Simulation summary

DFT (r2SCAN) run on YZr2 (P6/mmm) finished: unit cell volume (Z = 1) = 77.10 Å³
DFT (r2SCAN) run on Ta5Nb4Ni28 (P21/m) finished: unit cell volume = 885.8 Å³, number of atoms in the cell = 74
DFT (PBE) run on NaCl-type sodium bromide finished: unit cell volume = 219.9 Å³, number of atoms in the cell = 8, volume per atom = 27.49 Å³
r²SCAN+rVV10 run on Hg3BeSe4 (I-42m) finished: unit cell volume (16 atoms) = 405.8 Å³
DFT (r2SCAN) run on F12 Hg3 Na2 (No. 12) finished: cell volume V = 518.5 Å³, number of atoms in the cell = 34
r²SCAN-L run on Be4 Se3 Te1 (No. 38) finished: conventional cell volume (16 atoms) = 310.2 Å³
hybrid DFT (HSE06) run on Ag1 Cu2 Sb1 Te4 (No. 121) finished: volume of the conventional unit cell (Z = 2) = 476.7 Å³, volume per atom = 29.79 Å³
hybrid DFT (HSE06) run on Hf2 N2 O1 (No. 166) finished: unit cell volume (hexagonal axes, 15 atoms) = 221.2 Å³, volume per atom = 14.75 Å³
rigid-ion Morse (force field) run on Mg3 O5 Sr1 Zn1 (No. 8) finished: unit-cell volume (Z = 2) = 224.8 Å³
DFT (r2SCAN) run on SiB6 (Pm-3m) finished: unit-cell volume (7 atoms) = 70.48 Å³
r²SCAN+rVV10 run on K2 Np2 S6 Ti1 (No. 12) finished: volume of the unit cell = 582.8 Å³, number of formula units Z = 2, volume per atom = 26.49 Å³
MS-PBEl run on Ca1 S4 Sr3 (No. 65) finished: unit-cell volume = 437.2 Å³, number of formula units Z = 2
DFT (PBEsol) run on As2 Ba1 Co6 (No. 123) finished: volume of the unit cell (Z = 1) = 133.4 Å³
PET-MAD-S 1.6 (machine-learned potential) run on Pb2 S1 Se1 (No. 141) finished: unit cell volume = 450.6 Å³, number of atoms in the cell = 16, volume per atom = 28.16 Å³
DFT (PBEsol) run on H2 In1 K1 S2 (No. 6) finished: volume of the unit cell = 120.8 Å³, number of formula units Z = 1, volume per atom = 20.14 Å³
DFT (LDA) run on As1 B4 N3 (No. 156) finished: volume of the unit cell (8 atoms) = 58.78 Å³, volume per atom = 7.348 Å³
DFT (r2SCAN) run on C6 F1 Sr1 (No. 194) finished: unit cell volume = 172.3 Å³, number of atoms in the cell = 16, volume per atom = 10.77 Å³
r²SCAN+SOC run on Sn4S7Te (R3m) finished: conventional cell volume (hexagonal axes) = 900.4 Å³, number of formula units Z = 3
MACE-MPA-0 (machine-learned potential) run on AgInBr2 (P-3m1) finished: unit-cell volume (4 atoms) = 122.9 Å³
DFT (r2SCAN) run on Cs2 F6 Tl2 Zn1 (No. 12) finished: cell volume (22 atoms) = 513.5 Å³
DFT (PBEsol) run on La1 O1 Se2 Te1 (No. 129) finished: cell volume V = 231.1 Å³, number of atoms in the cell = 10
r²SCAN0 run on Ba35ZnO36 (P3m1) finished: unit cell volume = 1458 Å³, number of atoms in the cell = 72, volume per atom = 20.25 Å³
DFT (r2SCAN) run on Hg1 Se2 Te1 Zn2 (No. 8) finished: cell volume V (Z = 2) = 320.7 Å³, volume per atom = 26.72 Å³
DFT (r2SCAN) run on W2OsBe3 (P63/mmc) finished: unit cell volume (12 atoms) = 140.2 Å³
r²SCAN+rVV10 run on Ge1 S4 Tl2 U1 (No. 10) finished: unit-cell volume (8 atoms) = 202.7 Å³
PET-OMat-S+D3(BJ) (machine-learned potential) run on MgCdSe2 (I-42d) finished: volume of the conventional unit cell = 435.2 Å³, number of formula units Z = 4, volume per atom = 27.20 Å³
DFT (r2SCAN) run on Au2 O10 Pd7 (No. 2) finished: volume of the unit cell = 249.1 Å³, number of atoms in the cell = 19
DFT (r2SCAN) run on Ba3 Bi2 O9 Ru1 (No. 165) finished: unit cell volume = 470.7 Å³, number of formula units Z = 2
PET-MAD-S 1.6 (machine-learned potential) run on B3 beryllium selenide finished: conventional cell volume (Z = 4) = 137.7 Å³, volume per atom = 17.21 Å³
DFT (r2SCAN) run on V7 Zn1 (No. 139) finished: cell volume V = 213.3 Å³, number of formula units Z = 2
DFT (PBEsol) run on stannic oxide (No. 180) finished: unit-cell volume (9 atoms) = 208.6 Å³
optB88-vdW run on Pt3 Sr1 Zn2 (No. 191) finished: unit cell volume (6 atoms) = 112.2 Å³